First-principles data

formula, symmetry, theory, result
wurtzite gallium monoarsenide, P6₃mc, r2SCAN, cell volume V 91.03 Å³; number of formula units Z 2
MoP, P-6m2, revPBE, unit cell volume 29.48 Å³; number of atoms in the cell 2; volume per atom 14.74 Å³
Li₂MgHg, P4/mmm, AM05, volume of the unit cell 74.28 Å³; number of formula units Z 1
Ba₂Bi, I4/mmm, r2SCAN, cell volume 544.0 Å³; number of atoms in the cell 12
ordered CdS₀.₅Se₀.₅, P-4m2, r2SCAN+rVV10, cell volume 107.1 Å³; number of atoms in the cell 4
ZrBr3, P63/mcm, optB88-vdW, volume of the conventional unit cell (Z = 2) 246.1 Å³
PdPt₂Sb₂, R-3m, PBEsol, "volume of the conventional unit cell (hexagonal axes, 15 atoms) 292.6 Å³"
Zn₄BeO₅, I-4, r2SCAN, conventional cell volume 211.6 Å³; number of formula units Z 2; volume per atom 10.58 Å³
molybdenum (Mo), -, r2SCAN, cell volume (2 atoms) 31.30 Å³
Ta₄RhAu₃, I4/mmm, HSE06, unit cell volume (Z = 2) 267.1 Å³
CaPdGa2Si, C2, HSE06, unit cell volume 183.6 Å³; number of formula units Z 2
TaAu4, I4/mmm, r2SCAN, unit cell volume (Z = 2) 174.8 Å³
CsRbK2ZnP2, R3m, r2SCAN, volume of the unit cell (hexagonal axes) 793.7 Å³; number of atoms in the cell 21
Au2Ag2In, C2/c, PET-OMat-S (machine-learned potential), unit cell volume (Z = 4) 373.9 Å³
Ra₂GdWO₆, P6₃/mmc, HSE06, unit cell volume (Z = 4) 651.6 Å³
CaZrF6, Cmme, r2SCAN, unit cell volume 409.4 Å³; number of formula units Z 4